DFT results

We ran HSE06 on interstitial Sn diffusion in 3C-carborundum (q=+2) (remark: The final single points moved r2SCAN's barrier by +0.29 eV, so it depends on the k-points, or on which electronic state a run finds; In r2SCAN another form that isn't compact lies up to 0.3 eV below the one that the barrier counts from; At the lowest form or the saddle a carrier is only weakly bound, and spreads over much of the supercell; At the highest saddle the closed shell isn't the lowest electronic state) and found that its migration barrier (in all three dimensions) is 4.13 eV.